Simulation summary

half-Heusler NbCoGe by MACE-MPA-0 (machine-learned potential) -> cell volume V 189.0 Å³, number of formula units Z 4
Ti12Hf3In (#44) by DFT (PBEsol) -> cell volume V 570.4 Å³, number of formula units Z 2
wurtzite GeSi by hybrid DFT (HSE06) -> cell volume V 85.48 Å³, number of formula units Z 2, volume per atom 21.37 Å³
GeSnC (#13) by DFT (r2SCAN) -> cell volume V (Z = 4) 234.6 Å³
spinel CdIn2O4 by DFT (PBE) -> cell volume V (Z = 8) 805.4 Å³
Ti3Mn2Si3 (#63) by DFT (r2SCAN) -> cell volume V (Z = 4) 460.8 Å³
Ag6PbSnGe6Si2P12 (#8) by DFT (r2SCAN) -> cell volume V (Z = 2) 1134 Å³
Ag2Cu3Zn (#123) by DFT (r2SCAN) -> cell volume V (6 atoms) 82.51 Å³, volume per atom 13.75 Å³
Y2S3 (#70) by SOGGA11 -> cell volume V 2152 Å³, number of formula units Z 16, volume per atom 26.89 Å³
Ni6IrCo (#123) by DFT (PBEsol) -> cell volume V 87.60 Å³, number of atoms in the cell 8
Tl2HfCl6 (#87) by DFT (PBE) -> cell volume V 559.3 Å³, number of atoms in the cell 18
Cs3TeCl (#194) by r2SCAN+rVV10 -> cell volume V 434.0 Å³, number of atoms in the cell 10
Ta3MoAu2 (#38) by PET-OMat-S (machine-learned potential) -> cell volume V 208.9 Å³, number of atoms in the cell 12
Ti3PtSi4 (#6) by DFT (r2SCAN) -> cell volume V 118.4 Å³, number of atoms in the cell 8
NdMn4Si2 (#136) by DFT (r2SCAN) -> cell volume V (14 atoms) 235.6 Å³
Cu2CdSnSeS3 (#8) by DFT (r2SCAN) -> cell volume V 351.8 Å³, number of formula units Z 2
Fe3Pt (#71) by revTPSS -> cell volume V 100.1 Å³, number of atoms in the cell 8
La2Ni2Al (Immm) by DFT (PBEsol) -> cell volume V 200.5 Å³, number of formula units Z 2, volume per atom 20.05 Å³
SrPbSn2O6 (I-42m) by DFT (PBE) -> cell volume V 277.6 Å³, number of atoms in the cell 20
TiNbC2 (#123) by SevenNet-l3i5 (machine-learned potential) -> cell volume V 43.60 Å³, number of formula units Z 1, volume per atom 10.90 Å³
Nb2PdSi2 (#127) by PET-MAD-S 1.6 (machine-learned potential) -> cell volume V (10 atoms) 152.2 Å³
delta′-NbN by DFT (r2SCAN) -> cell volume V 42.61 Å³, number of formula units Z 2, volume per atom 10.65 Å³
Ti2PtNiCu2Al2 (#115) by DFT (r2SCAN) -> cell volume V 108.8 Å³, number of atoms in the cell 8
Mg2Ge2P3As (#5) by hybrid DFT (HSE06) -> cell volume V 362.6 Å³, number of atoms in the cell 16, volume per atom 22.66 Å³
Y4C2SSe (P-6m2) by PET-OMAD-S (machine-learned potential) -> cell volume V 152.8 Å³, number of formula units Z 1, volume per atom 19.10 Å³
ScTiNi4Al2 (#123) by hybrid DFT (HSE06) -> cell volume V (Z = 1) 104.4 Å³
ZrMoN2 (#59) by DFT (r2SCAN) -> cell volume V (Z = 2) 88.04 Å³
Heusler MnNi2Ge (Fm-3m) by PET-OMat-S (machine-learned potential) -> cell volume V (Z = 4) 193.5 Å³
Cd4Hg2SeS5 (#156) by Stillinger-Weber (force field) -> cell volume V 304.7 Å³, number of formula units Z 1, volume per atom 25.39 Å³
Co3Sn2 (R-3m) by PET-OMat-S (machine-learned potential) -> cell volume V (hexagonal axes) 464.2 Å³, number of formula units Z 6
BaSrCd4N4 (#12) by r2SCAN+rVV10 -> cell volume V 340.2 Å³, number of formula units Z 2, volume per atom 17.01 Å³
SrAu2Cd2 (#139) by DFT (r2SCAN) -> cell volume V 243.1 Å³, number of formula units Z 2, volume per atom 24.31 Å³